Calculated properties

crystal & space group & system & functional & electron-phonon coupling constant λ & mean free path le of conduction electrons at 300 K [nm] \\
\hline
fluorite-type LaH2 & Fm-3m & +3% (110) biaxial strain, out-of-plane dimension fixed & r2SCAN & 0.286 & 7.040 \\